Formula  Symmetry  System  Functional  Remark  Result
chalcopyrite MgGeAs2  -  Ge_Mg center  hybrid DFT (HSE06)  -  zero phonon line (hole capture at charge +1) 0.87 eV; relaxation energy (hole capture at charge +1) 0.25 eV; mean phonon energy (hole capture at charge +1) 22 meV; lower bound on the Huang Rhys factor (hole capture at charge +1) 11.6; classical barrier to nonradiative capture (hole capture at charge +1) 0.37 eV; emission peak if radiative (hole capture at charge +1) 0.61 eV
Ag2TeS3  Cc  Te vacancy  r2SCAN with HSE06 band edges  further charges may be stable  zero phonon line (hole capture at charge -2) 1.38 eV; relaxation energy (hole capture at charge -2) 0.20 eV; emission peak if radiative (hole capture at charge -2) 1.17 eV; emission width at 300 K (hole capture at charge -2) 0.25 eV
ScWN3  P21/m  C_N center, crystallographic site 2e, x/a = 0.63, y/b = 0.25, z/c = 0.11  r2SCAN with HSE06 band edges  further charges may be stable  zero phonon line (electron capture at charge 0) 1.59 eV; relaxation energy (electron capture at charge 0) 0.37 eV; mean phonon energy (electron capture at charge 0) 66 meV; emission peak if radiative (electron capture at charge 0) 1.22 eV
Zn2Ti3O8  P4332  interstitial O  r2SCAN with HSE06 band edges  -  zero phonon line (hole capture at charge -2) 2.63 eV; relaxation energy (hole capture at charge -2) 1.33 eV; mean phonon energy (hole capture at charge -2) 34 meV; lower bound on the Huang Rhys factor (hole capture at charge -2) 39.3; classical barrier to nonradiative capture (hole capture at charge -2) 0.32 eV; emission peak if radiative (hole capture at charge -2) 1.30 eV
SrWON2  P1  V_O center, 1a position with (x, y, z) = (0.49, 0.0, 0.04)  r2SCAN with HSE06 band edges  further charges may be stable  zero phonon line (hole capture at charge 0) 1.08 eV; relaxation energy (hole capture at charge 0) 0.18 eV; emission peak if radiative (hole capture at charge 0) 0.90 eV; emission width at 300 K (hole capture at charge 0) 0.23 eV
Dy2O3  Ia-3  Ca on Dy's site, site 8a at 0 0 0  r2SCAN with HSE06 band edges  further charges may be stable  zero phonon line (electron capture at charge 0) 4.51 eV; relaxation energy (electron capture at charge 0) 1.01 eV; mean phonon energy (electron capture at charge 0) 46 meV; lower bound on the Huang Rhys factor (electron capture at charge 0) 22.2; classical barrier to nonradiative capture (electron capture at charge 0) 3.02 eV; emission peak if radiative (electron capture at charge 0) 3.49 eV
MgSiO3 ilmenite  -  Al_Si center  r2SCAN with HSE06 band edges  further charges may be stable  zero phonon line (electron capture at charge 0) 6.30 eV; relaxation energy (electron capture at charge 0) 1.54 eV; mean phonon energy (electron capture at charge 0) 74 meV; lower bound on the Huang Rhys factor (electron capture at charge 0) 20.8; classical barrier to nonradiative capture (electron capture at charge 0) 3.68 eV; emission peak if radiative (electron capture at charge 0) 4.76 eV
AlVO4  I-4  v_O center  r2SCAN with HSE06 band edges  further charges may be stable  zero phonon line (hole capture at charge 0) 2.81 eV; relaxation energy (hole capture at charge 0) 1.67 eV; mean phonon energy (hole capture at charge 0) 55 meV; classical barrier to nonradiative capture (hole capture at charge 0) 0.20 eV; emission peak if radiative (hole capture at charge 0) 1.15 eV; emission width at 300 K (hole capture at charge 0) 0.81 eV
CsGaSe3  P21/c  V_Cs center  r2SCAN+rVV10 with HSE06 band edges  further charges may be stable  zero phonon line (electron capture at charge 0) 2.08 eV; relaxation energy (electron capture at charge 0) 0.62 eV; mean phonon energy (electron capture at charge 0) 18 meV; lower bound on the Huang Rhys factor (electron capture at charge 0) 34.7; classical barrier to nonradiative capture (electron capture at charge 0) 0.86 eV; emission peak if radiative (electron capture at charge 0) 1.46 eV
ZnTiF6  R-3  O_F center  r2SCAN with HSE06 band edges  -  zero phonon line (electron capture at charge 0) 3.29 eV; relaxation energy (electron capture at charge 0) 2.01 eV; mean phonon energy (electron capture at charge 0) 57 meV; lower bound on the Huang Rhys factor (electron capture at charge 0) 35.2; classical barrier to nonradiative capture (electron capture at charge 0) 0.20 eV; emission peak if radiative (electron capture at charge 0) 1.28 eV
OsSbSe  P21/c  Cl_Se center  r2SCAN with HSE06 band edges  -  zero phonon line (hole capture at charge 0) 1.05 eV; relaxation energy (hole capture at charge 0) 0.21 eV; mean phonon energy (hole capture at charge 0) 22 meV; lower bound on the Huang Rhys factor (hole capture at charge 0) 9.4; classical barrier to nonradiative capture (hole capture at charge 0) 0.83 eV; emission peak if radiative (hole capture at charge 0) 0.84 eV
Cu3NbSe2S2  Cmm2  Mg_Cu center, Wyckoff site 4c, atomic coordinates 0.25, 0.25, 0.48  r2SCAN with HSE06 band edges  further charges may be stable  zero phonon line (hole capture at charge 0) 1.61 eV
2H-WS2  -  In_W center  DD-RSH-CAM  further charges may be stable  zero phonon line (electron capture at charge 0) 1.14 eV; relaxation energy (electron capture at charge 0) 0.06 eV; emission peak if radiative (electron capture at charge 0) 1.08 eV; emission width at 300 K (electron capture at charge 0) 0.13 eV
hexagonal CrSi2  -  V_Cr center  r2SCAN with HSE06 band edges  -  zero phonon line (hole capture at charge -3) 0.84 eV; relaxation energy (hole capture at charge -3) 0.06 eV; emission peak if radiative (hole capture at charge -3) 0.78 eV; emission width at 300 K (hole capture at charge -3) 0.13 eV
InAlTe3  Cc  Sn_In center  r2SCAN+rVV10 with HSE06 band edges  -  zero phonon line (hole capture at charge 0) 0.81 eV; relaxation energy (hole capture at charge 0) 0.29 eV; mean phonon energy (hole capture at charge 0) 17 meV; lower bound on the Huang Rhys factor (hole capture at charge 0) 16.4; classical barrier to nonradiative capture (hole capture at charge 0) 0.25 eV; emission peak if radiative (hole capture at charge 0) 0.53 eV
Al3O3N  R-3m  Cr_Al center, Wyckoff position 9d at (0.5, 0, 0.5)  r2SCAN with HSE06 band edges  further charges may be stable  zero phonon line (electron capture at charge +1) 4.27 eV; relaxation energy (electron capture at charge +1) 0.88 eV; mean phonon energy (electron capture at charge +1) 92 meV; lower bound on the Huang Rhys factor (electron capture at charge +1) 9.6; classical barrier to nonradiative capture (electron capture at charge +1) 3.24 eV; emission peak if radiative (electron capture at charge +1) 3.39 eV
Bi3In5S12  C2/m  In on Bi's site, site 4i at 0.45 0 0.29  r2SCAN with HSE06 band edges  further charges may be stable  zero phonon line (hole capture at charge -2) 1.66 eV; relaxation energy (hole capture at charge -2) 0.44 eV; mean phonon energy (hole capture at charge -2) 22 meV; lower bound on the Huang Rhys factor (hole capture at charge -2) 19.8; classical barrier to nonradiative capture (hole capture at charge -2) 0.86 eV; emission peak if radiative (hole capture at charge -2) 1.23 eV
Mg3BN3  P63/mmc  Be on B's site  r2SCAN with HSE06 band edges  further charges may be stable  zero phonon line (electron capture at charge 0) 1.74 eV; relaxation energy (electron capture at charge 0) 0.44 eV; mean phonon energy (electron capture at charge 0) 78 meV; lower bound on the Huang Rhys factor (electron capture at charge 0) 5.7; classical barrier to nonradiative capture (electron capture at charge 0) 0.95 eV; emission peak if radiative (electron capture at charge 0) 1.30 eV
4H-ZnS  P63mc  S on Zn's site, site 2b at 1/3 2/3 0.25  hybrid DFT (HSE06)  -  zero phonon line (hole capture at charge -1) 2.02 eV; relaxation energy (hole capture at charge -1) 1.05 eV; mean phonon energy (hole capture at charge -1) 22 meV; lower bound on the Huang Rhys factor (hole capture at charge -1) 47.9; classical barrier to nonradiative capture (hole capture at charge -1) 0.23 eV; emission peak if radiative (hole capture at charge -1) 0.98 eV
Rb2PtCl6  Fm-3m  S on Cl's site  r2SCAN+rVV10 with HSE06 band edges  -  zero phonon line (hole capture at charge -1) 2.89 eV; relaxation energy (hole capture at charge -1) 0.42 eV; mean phonon energy (hole capture at charge -1) 20 meV; lower bound on the Huang Rhys factor (hole capture at charge -1) 20.5; emission peak if radiative (hole capture at charge -1) 2.47 eV
AgMg2GaTe4  I-42m  Ag vacancy  r2SCAN+rVV10 with HSE06 band edges  further charges may be stable  zero phonon line (electron capture at charge 0) 1.94 eV
Bi2Se2S  R3m  Se_Bi center, 3a position with (x, y, z) = (0, 0, 0)  r2SCAN+rVV10 with HSE06 band edges  further charges may be stable  zero phonon line (electron capture at charge 0) 0.58 eV; relaxation energy (electron capture at charge 0) 0.53 eV; mean phonon energy (electron capture at charge 0) 13 meV; lower bound on the Huang Rhys factor (electron capture at charge 0) 39.9; classical barrier to nonradiative capture (electron capture at charge 0) 0.00 eV
YAl3N4  Cm  Mn on Y's site  r2SCAN with HSE06 band edges  Its formation energy is below zero at every Fermi level, so either the crystal takes up this defect in bulk, or a competing phase that would limit it isn't listed  zero phonon line (electron capture at charge +1) 1.93 eV; relaxation energy (electron capture at charge +1) 0.87 eV; mean phonon energy (electron capture at charge +1) 75 meV; lower bound on the Huang Rhys factor (electron capture at charge +1) 11.6; classical barrier to nonradiative capture (electron capture at charge +1) 0.32 eV; emission peak if radiative (electron capture at charge +1) 1.05 eV
ordered PbZr0.4Ti0.6O3  Pmm2  V_Ti center, 2h position, fractional coordinates 0.5, 0.31, 0.45  r2SCAN with HSE06 band edges  -  zero phonon line (electron capture at charge 0) 2.54 eV; relaxation energy (electron capture at charge 0) 1.14 eV; mean phonon energy (electron capture at charge 0) 106 meV; classical barrier to nonradiative capture (electron capture at charge 0) 0.43 eV; emission peak if radiative (electron capture at charge 0) 1.40 eV; emission width at 300 K (electron capture at charge 0) 0.83 eV
SrY2Si3O10  P-1  interstitial O  r2SCAN with HSE06 band edges  further charges may be stable  zero phonon line (electron capture at charge -1) 3.98 eV; relaxation energy (electron capture at charge -1) 2.31 eV; emission peak if radiative (electron capture at charge -1) 1.67 eV; emission width at 300 K (electron capture at charge -1) 1.00 eV
Na4CdU3N8  R-3m  In_Cd center  r2SCAN with HSE06 band edges  further charges may be stable  zero phonon line (hole capture at charge 0) 1.92 eV; relaxation energy (hole capture at charge 0) 0.39 eV; mean phonon energy (hole capture at charge 0) 74 meV; lower bound on the Huang Rhys factor (hole capture at charge 0) 5.2; classical barrier to nonradiative capture (hole capture at charge 0) 1.52 eV; emission peak if radiative (hole capture at charge 0) 1.53 eV
BiScO3  R3c  interstitial O  r2SCAN with HSE06 band edges  further charges may be stable  zero phonon line (electron capture at charge 0) 2.40 eV; relaxation energy (electron capture at charge 0) 2.72 eV
CdInSbTe  R3m  V_Te center  r2SCAN+rVV10 with HSE06 band edges  further charges may be stable  zero phonon line (hole capture at charge +1) 0.53 eV; relaxation energy (hole capture at charge +1) 0.62 eV; mean phonon energy (hole capture at charge +1) 8 meV; lower bound on the Huang Rhys factor (hole capture at charge +1) 82.4; classical barrier to nonradiative capture (hole capture at charge +1) 0.00 eV
MgSiP2  Pna21  Li_Mg center  r2SCAN with HSE06 band edges  further charges may be stable  zero phonon line (electron capture at charge 0) 2.23 eV; relaxation energy (electron capture at charge 0) 0.31 eV; mean phonon energy (electron capture at charge 0) 39 meV; lower bound on the Huang Rhys factor (electron capture at charge 0) 7.9; classical barrier to nonradiative capture (electron capture at charge 0) 3.01 eV; emission peak if radiative (electron capture at charge 0) 1.92 eV
1T-ZrS2  -  Ta_Zr center  r2SCAN+rVV10 with HSE06 band edges  -  zero phonon line (hole capture at charge 0) 1.38 eV; relaxation energy (hole capture at charge 0) 0.19 eV; emission peak if radiative (hole capture at charge 0) 1.18 eV; emission width at 300 K (hole capture at charge 0) 0.24 eV
double perovskite Ba2MgWO6  Fm-3m  Mg_Ba center  r2SCAN with HSE06 band edges  -  zero phonon line (electron capture at charge +1) 3.66 eV; relaxation energy (electron capture at charge +1) 1.17 eV; emission peak if radiative (electron capture at charge +1) 2.49 eV; emission width at 300 K (electron capture at charge +1) 0.66 eV
AuInS  P21/c  In_Au center  r2SCAN with HSE06 band edges  -  zero phonon line (hole capture at charge +1) 0.93 eV; relaxation energy (hole capture at charge +1) 0.24 eV; mean phonon energy (hole capture at charge +1) 16 meV; lower bound on the Huang Rhys factor (hole capture at charge +1) 15.3; classical barrier to nonradiative capture (hole capture at charge +1) 0.49 eV; emission peak if radiative (hole capture at charge +1) 0.69 eV